Simulation summary

| formula | system | method | core-electron binding energy (CEBE) measured from the VB top [eV] |
|---|---|---|---|
| perovskite TiGdO3 | Ti 2p3/2 photoelectron line | r2SCAN+U | 456.76 |